Crystal, Space group, Method, Real part of the dielectric constant at a wavelength of 633 nm, Dielectric loss factor ε″ at 633 nm wavelength
Sc3ZrBi4, Cmmm, r2SCAN+rVV10, 10, 18
Y₂CuAg, Amm2, r2SCAN, -11, 11
HfAg2Zn3, P6/mmm, r2SCAN, -7.3, 19
Sr3Rh2Au2Ge4, Immm, r2SCAN, -0.70, 14